DFT results

We ran r2SCAN+rVV10 on As2 Se6 Te1 [C2/m] and found that its mean onsite force constant of the arsenic atoms is 97 N/m, its mean onsite force constant of the tellurium atoms is 125 N/m and its mean onsite force constant of the selenium atoms is 77 N/m.
When BiS2 [C2/m] is calculated with r2SCAN+rVV10, the mean onsite force constant of the bismuth atoms is 104 N/m and the mean onsite force constant of the sulfur atoms is 105 N/m.